Formula; Symmetry; Method; Result
L12 LaPb3; -; r2SCAN meta-GGA; "cell volume V (Z = 1) 120.7 Å³; volume per atom 30.18 Å³"
Sc4GaN5; I4/mmm; PET-OMAD-S (machine-learned potential); "conventional cell volume 217.0 Å³; number of formula units Z 2"
Ni8B3C; P422, tetragonal; r2SCAN meta-GGA; "unit cell volume (12 atoms) 102.0 Å³; volume per atom 8.500 Å³"
SnNbF6; Cmce, orthorhombic; r2SCAN+rVV10; "unit cell volume 853.8 Å³; number of formula units Z 8"
TaV5N6; P-62m, hexagonal; r2SCAN meta-GGA; "cell volume 106.8 Å³; number of atoms in the cell 12; volume per atom 8.899 Å³"
CaAg6Al4; P-6m2, hexagonal; r2SCAN meta-GGA; "cell volume V 204.5 Å³; number of formula units Z 1; volume per atom 18.59 Å³"
FeCoPtNi; P2/m, monoclinic; EAM (force field); volume of the conventional unit cell (Z = 1) 46.33 Å³
MoClI3; P63mc, hexagonal; r2SCAN+D3(BJ); cell volume (Z = 2) 412.4 Å³
V4Pd21; I4/m, tetragonal; r2SCAN meta-GGA; "unit cell volume 734.0 Å³; number of formula units Z 2; volume per atom 14.68 Å³"
SrMg2Sb2; P-3m1; DFT (PBE); cell volume V (Z = 1) 153.8 Å³
VTcO6; P1, triclinic; r2SCAN meta-GGA; "unit cell volume 99.36 Å³; number of formula units Z 1"
TiCo2; Cmmm, orthorhombic; SevenNet-0 (machine-learned potential); "volume of the conventional unit cell 143.4 Å³; number of atoms in the cell 12"
Sr2SeS; P4/mmm; AM05; "unit cell volume 114.2 Å³; number of atoms in the cell 4"
SrPdCu4; P-6m2, hexagonal; GAM; "cell volume V 107.5 Å³; number of atoms in the cell 6"
Li2BaSrSb2; P-3m1, trigonal; DFT (PBEsol); "volume of the conventional unit cell 172.5 Å³; number of atoms in the cell 6"
PdAl; P213, cubic; r2SCAN meta-GGA; "conventional cell volume 115.0 Å³; number of atoms in the cell 8"
Na4Mn2Sc3RhO10; Cm, monoclinic; r2SCAN meta-GGA; "volume of the unit cell 455.2 Å³; number of atoms in the cell 40"
rock-salt BaO; Fm-3m; PBE+D4; "unit cell volume 172.1 Å³; number of formula units Z 4"
Ba2Ag2ZrSe4S; Cm, monoclinic; PET-OMAD-S (machine-learned potential); "unit cell volume (20 atoms) 506.7 Å³; volume per atom 25.33 Å³"
BaPtP; P-6m2, hexagonal; r2SCAN meta-GGA; "volume of the conventional unit cell 72.66 Å³; number of atoms in the cell 3"
NiPd2Fe; P4/mmm, tetragonal; DFT (PBEsol); "unit-cell volume 51.75 Å³; number of formula units Z 1; volume per atom 12.94 Å³"
InTeS; Pc, monoclinic; r2SCAN+rVV10; "conventional cell volume 332.0 Å³; number of atoms in the cell 12"
NaLiH2; P4/mmm, tetragonal; DFT (PBEsol); "volume of the unit cell 44.30 Å³; number of formula units Z 1"
Hg3In3As2PSe3; Cm, monoclinic; PET-MAD-S 1.6 (machine-learned potential); "volume of the conventional unit cell 682.2 Å³; number of atoms in the cell 24"
CaBi2; Cmcm, orthorhombic; r2SCAN meta-GGA; "unit cell volume 375.2 Å³; number of atoms in the cell 12; volume per atom 31.27 Å³"
Nb12TlInSi4C6; P-6; r2SCAN meta-GGA; "cell volume V (24 atoms) 351.4 Å³; volume per atom 14.64 Å³"
fcc elemental silver; -; CHGNet 0.3.0 (machine-learned potential); "cell volume 71.94 Å³; number of atoms in the cell 4"
Sn5C; I-4m2, tetragonal; DFT (PBEsol); volume of the conventional unit cell (Z = 2) 331.9 Å³
CsW3Cl9; P-3, trigonal; PET-MAD-S 1.6 (machine-learned potential); "unit cell volume (Z = 2) 679.7 Å³; volume per atom 26.14 Å³"
In2Ge3Te3O18; P321, trigonal; r2SCAN meta-GGA; "unit cell volume 307.8 Å³; number of atoms in the cell 26; volume per atom 11.84 Å³"
CuZnO2; Pmc21; DFT (PBE); "volume of the unit cell (8 atoms) 97.33 Å³; volume per atom 12.17 Å³"
TaNbMoP3; Amm2, orthorhombic; PET-OMat-S (machine-learned potential); "unit cell volume 186.4 Å³; number of atoms in the cell 12; volume per atom 15.53 Å³"